First-principles data

rhombohedral V4Cr (space group #166); PBEsol; volume of the unit cell (hexagonal axes, 15 atoms) 187.7 Å³
Al2B3N5 (space group Cm); PBEsol; volume of the unit cell (Z = 2) 175.3 Å³